DFT results

formula & symmetry & theory & result \\
\hline
monoclinic InGa2Te2Se & #8 & rev-vdW-DF2 & unit cell volume 739.2 Å³; number of atoms in the cell 24 \\
monoclinic LaTaO4 & P21/c & PBEsol & cell volume 322.4 Å³; number of formula units Z 4; volume per atom 13.43 Å³ \\